Simulation summary

[HSE] orthorhombic thallium(I) dihydrogen phosphite (space group Pna21, No. 33): computed band gap = 4.85 eV
[r²SCAN] Li6ZnGa2 (space group R-3m): shear modulus = 30 GPa, Young's modulus = 70 GPa
[r²SCAN] tetragonal palladium gold antimonide Pd12Au3Sb (space group P4/mmm, No. 123): magnetic moment = 0.07 μB/atom
[PBEsol+DMFT] orthorhombic Ir-Co-Ni-Al compound IrCoNi2Al4 (space group Fmmm, No. 69): largest lasting moment of a d shell in the paramagnet = 0.285 μB, largest instantaneous moment of a d shell = 1.349 μB, mass enhancement of the quasiparticles = 1.341
[HSE12s] orthorhombic Ba-Mg-Zn compound BaMg2Zn2 (space group Cmmm, No. 65): computed band gap = 0.00 eV
[r2SCAN+rVV10 and r2SCAN] monoclinic cadmium zinc telluride CdZnTe2 (space group Cm, No. 8): elastic constant (C44) = 16.3 GPa, elastic constant (C55) = 21.0 GPa, elastic constant (C66) = 15.2 GPa, elastic constant (C15) = 7.8 GPa, elastic constant (C25) = -3.0 GPa, elastic constant (C35) = -1.2 GPa
[r²SCAN] tetragonal gadolinium rhenium oxide Gd2ReO5 (space group P4/n, No. 85), neutral missing oxygen atom (v_O), under O-rich growth conditions, 2a site at x = 0.25, y = 0.75, z = 0: unrelaxed formation energy = 6.12 eV, change of net moment = 0.0 μB
[r²SCAN] tetragonal Co-Pt-Zn compound CoPt12Zn3 (space group P4/mmm, No. 123): nearest neighbours (Co–Pt) = 2.73 Å, nearest neighbours (Pt–Pt) = 2.73 Å, nearest neighbours (Pt–Zn) = 2.74 Å
[r2SCAN+rVV10] monoclinic La6RhSe3S2 (space group C2/m, No. 12): elastic constant (C11) = 123 GPa, elastic constant (C12) = 42.7 GPa, elastic constant (C13) = 49.6 GPa, elastic constant (C22) = 124 GPa, elastic constant (C23) = 69.1 GPa, elastic constant (C33) = 113 GPa
[r2SCAN+rVV10 and r2SCAN] monoclinic BaSeF (space group C2/m, No. 12): strongest infrared line = 251 cm-1, strongest infrared line's intensity = 211 km/mol, total infrared intensity = 638 km/mol, highest polar longitudinal frequency = 327 cm-1
[r²SCAN] tetragonal platinum aluminum silicide Pt4AlSi (space group P4/mmm, No. 123): states at the Fermi level = 0.14 per eV per atom
[r2SCAN+rVV10] orthorhombic Cs3Ge2Br3Cl4 (space group Imm2, No. 44): formation energy = -1.56 eV/atom
[r²SCAN] tetragonal Ni-Pd-Pt compound Ni4PdPt4 (space group I4/mmm, No. 139): mean Bader charge (Ni) = 0.38 e, mean Bader charge (Pd) = -0.11 e, mean Bader charge (Pt) = -0.36 e
[HSE] α-Si3N4 (space group P31c), N 1s core level: binding energy from the valence band top = 395.15 eV
[r2SCAN+rVV10] C21H9N27Si43 glass (2.429 g/cc) (remark: a learned potential made the glass; this method failed its lab check; its conductivities tend to be low): Allen-Feldman thermal conductivity (100 K) = 0.430 W/(m K), Allen-Feldman thermal conductivity (150 K) = 0.673 W/(m K), Allen-Feldman thermal conductivity (200 K) = 0.854 W/(m K), Allen-Feldman thermal conductivity (250 K) = 0.986 W/(m K), Allen-Feldman thermal conductivity (400 K) = 1.21 W/(m K), Allen-Feldman thermal conductivity (500 K) = 1.28 W/(m K)
[r²SCAN] tetragonal indium tungsten oxide In4WO5 (space group I-4, No. 82): computed least direct gap = 1.24 eV